Calculations on LiPt3B in P-62m with r2SCAN yield a magnetic moment per formula unit of 0.00 μB. Calculations on Li2GeMn3O8 in Cmc21 with PBE+U yield a total spin moment of 0.00 μB per formula unit. Calculations on Sc2Zr2CuP4 in P-6m2 with r2SCAN yield a net magnetic moment of 0.00 μB per formula unit. With HISS, we obtain for WV2S5Te in Cm (remark: another spin order may be lower) a total spin moment of 2.00 μB/formula unit.